Computed values

Formula, Space group, Method, Remark, Result
Sr₂N, "R-3m, rhombohedral", vdW-DF-cx, -, total spin moment 0.00 μB/formula unit
PbLi₂TeO₆, "R-3, rhombohedral", r2SCAN+rVV10, -, magnetic moment 0.00 μB per formula unit
AgCuVO4, Pnma, r2SCAN+U, -, total spin moment 0.00 μB per formula unit
Ni₂CoPt₆Zn₃, "C2/m, monoclinic", DFT (PBEsol), doubtful; another spin order may be lower, magnetic moment 3.90 μB per formula unit
TiNpCaO₆, "P-31c, trigonal", r2SCAN+U, -, M_tot per f.u. 1.00 Bohr magnetons
Ga₂Ni₅Co, "I4/mmm, tetragonal", SCAN, another spin order may be lower, magnetic moment 3.14 μB per formula unit
NiN₂H₆Br₂, "C2/m, monoclinic", r2SCAN+rVV10, -, total spin moment 0.00 μB per formula unit
Pb₂Os₅Na₃, "P-3, trigonal", DFT (r2SCAN), -, net moment per formula unit 0.00 μB
SnCo₂Se₄, "Pmn2₁, orthorhombic", DFT (r2SCAN), -, net magnetic moment 0.00 μB per formula unit
Ta₂Hf₄O₁₃, "P-1, triclinic", DFT (PBE), -, magnetic moment per formula unit 0.00 μB
NaSiO₃H, "P1, triclinic", optB86b-vdW, -, net magnetic moment 0.00 μB per formula unit
Ga₄Ru₃Co, "P4/mmm, tetragonal", DFT (r2SCAN), -, magnetic moment 0.00 μB per formula unit
Ca6Mg3SiSb2N2, P-3m1, r2SCAN+rVV10, -, magnetic moment per formula unit 0.00 μB
CuIrNi₄TaTe₂, "C2/m, monoclinic", DFT (r2SCAN), -, total spin moment 0.00 μB/formula unit
AlB2-type TiB2, P6/mmm, DFT (r2SCAN), -, total magnetic moment 0.00 μB per formula unit
Mn₂Cu₂Rb₂TeS₃, "C2, monoclinic", HLE17, not the ground state, M_tot per f.u. 9.99 Bohr magnetons